cesium strontium hydride CsSrH3 (Pm-3m); r2SCAN; unit cell volume (Z = 1): 115.1 Å³
C5H4N2Se2 (P21/m); rVV10; unit-cell volume (26 atoms): 312.8 Å³
Ta (Im-3m); PBE; cell volume V: 36.55 Å³; number of atoms in the cell: 2
alpha-zirconium monosilicide; r2SCAN; volume of the conventional unit cell (Z = 4): 141.3 Å³; volume per atom: 17.66 Å³
cubic germanium telluride (Fm-3m); LDA; unit cell volume: 204.3 Å³; number of formula units Z: 4; volume per atom: 25.54 Å³
Fe2Ru3Co4Ni (Pm); MACE-MPA-0 (machine-learned potential); unit-cell volume: 120.9 Å³; number of formula units Z: 1; volume per atom: 12.09 Å³
HfSSe (C2/m); LDA; cell volume (12 atoms): 265.2 Å³
BaB2C4 (Amm2); r2SCAN; unit-cell volume: 187.7 Å³; number of formula units Z: 2
actinium cobalt oxide AcCoO3 (C2/c); r2SCAN+U; volume of the unit cell: 248.2 Å³; number of formula units Z: 4
Al2GaP2As (Imm2); PET-OMAD-S (machine-learned potential); cell volume V: 253.6 Å³; number of atoms in the cell: 12
Cs8Li5Cu3Te8 (P-4m2); HSE06+D3; unit-cell volume (24 atoms): 737.0 Å³; volume per atom: 30.71 Å³
RhNbO4 (Cmmm); r2SCAN; unit-cell volume (Z = 2): 133.7 Å³; volume per atom: 11.14 Å³